Simulation summary

## Li6CoCl8 [Fm-3m]
HSE06 hybrid DFT results
sizes of the largest moments within atomic spheres (Co): 2.69 μB

## CeNiPuO6 [P-31c]
HSE06 hybrid DFT results
sizes of the largest moments within atomic spheres (Pu): 2.15 μB
sizes of the largest moments within atomic spheres (Ni): 1.68 μB

## As2 La1 O8 Sr1 [No. 82]
HSE06 hybrid DFT results
sizes of the largest moments within atomic spheres (O): 0.14 μB

## Fe2(SeO4)3 [R-3]
HSE06 hybrid DFT results
sizes of the largest moments within atomic spheres (Fe): 4.09 μB

## Be2 Cl8 Cs1 U1 [No. 148]
HSE06 hybrid DFT results
sizes of the largest moments within atomic spheres (U): 2.74 μB

## Co1 F7 Na3 [No. 8]
HSE06 hybrid DFT results
sizes of the largest moments within atomic spheres (Co): 0.91 μB

## (NH4)2Co[B6O7(OH)6]2·4H2O [No. 2]
HSE06 hybrid DFT results
sizes of the largest moments within atomic spheres (Co): 2.65 μB

## Cu(HSeO3)2·2H2O [P21/c]
HSE06 hybrid DFT results
sizes of the largest moments within atomic spheres (Cu): 0.77 μB

## Ag1 Ca1 F4 [No. 140]
HSE06 hybrid DFT results
sizes of the largest moments within atomic spheres (Ag): 0.63 μB

## K2Fe2O(C2O4)2Cl2·4H2O [No. 43]
HSE06 hybrid DFT results
sizes of the largest moments within atomic spheres (Fe): 3.79 μB